Calculated properties

Compound & Symmetry & Method & Result \\
\hline
Au6In & R-3 & PBEsol & unit cell volume (hexagonal axes, 21 atoms) 370.7 Å³ \\
Ba2PtBi3 & Fmmm & r2SCAN+rVV10 & volume of the conventional unit cell 1699 Å³; number of formula units Z 8; volume per atom 35.39 Å³ \\
MgBeSe2 & I-42d & r2SCAN & cell volume (16 atoms) 341.4 Å³; volume per atom 21.34 Å³ \\
Ni2SmB2 & #15 & r2SCAN & unit-cell volume 248.2 Å³; number of formula units Z 4; volume per atom 12.41 Å³ \\
Al3GaIn2P6 & #156 & GFN1-xTB (tight binding) & unit-cell volume (Z = 1) 277.4 Å³ \\
Ta2WAl & P4/mmm & PET-OMAD-S (machine-learned potential) & unit cell volume 66.04 Å³; number of atoms in the cell 4 \\
AlNi4U & #216 & r2SCAN & unit cell volume 316.7 Å³; number of atoms in the cell 24 \\
C4F6 & #166 & HSE06+D3 & unit cell volume (hexagonal axes) 418.0 Å³; number of atoms in the cell 30 \\
Y3Sc2In3N8 & Cm & LDA & volume of the unit cell (32 atoms) 405.6 Å³; volume per atom 12.68 Å³ \\
Zn2TeSe & #115 & Stillinger-Weber (force field) & unit cell volume 102.6 Å³; number of formula units Z 1 \\
RuTiO3 & #161 & r2SCAN & unit-cell volume (hexagonal axes) 308.2 Å³; number of atoms in the cell 30; volume per atom 10.27 Å³ \\
InAgSTe & #9 & PET-OMat-S+D3(BJ) (machine-learned potential) & cell volume (16 atoms) 454.1 Å³ \\
cubic indium phosphide & #216 & PBE & cell volume V (8 atoms) 210.7 Å³ \\
Zn2Ni5 & #66 & r2SCAN & conventional cell volume (28 atoms) 323.4 Å³ \\
InGaAlP3 & P3m1 & GFN1-xTB (tight binding) & unit cell volume (6 atoms) 138.6 Å³; volume per atom 23.11 Å³ \\
SnSiC2 & #156 & LDA & unit-cell volume 100.8 Å³; number of formula units Z 2 \\